PET-OMat-S (machine-learned potential) predicts that orthorhombic NbV3Ni2 (Fmm2) has a lowest zone-center optical phonon frequency (negative if imaginary) of 136.1 1/cm.